| Crystal | Space group | Theory | Result |
|---|---|---|---|
| YZrB₄ | Immm | PBE | unit-cell volume (12 atoms) 133.4 Å³ |
| TiNb₅Al₂C₄ | P3m1 | r2SCAN | unit-cell volume 160.3 Å³; number of formula units Z 1 |
| ScMn₂Al₅ | I4/mmm | r2SCAN | unit-cell volume (Z = 2) 247.2 Å³ |
| KMnBr₃ | Pnma | r2SCAN+U+rVV10 | unit-cell volume (20 atoms) 571.0 Å³ |